Computed values

crystal	space group	functional	result
AlCuSi2As4	Pc	r2SCAN	cell volume V (16 atoms) 337.3 Å³; volume per atom 21.08 Å³
Zn5MgO6	Cm	PBE	cell volume V 295.3 Å³; number of formula units Z 2
Cu3PS4	I-42m	r²SCAN+rVV10	cell volume V 271.2 Å³; number of formula units Z 2
GaVO4	R3c	r2SCAN	cell volume V (hexagonal axes) 1620 Å³; number of formula units Z 18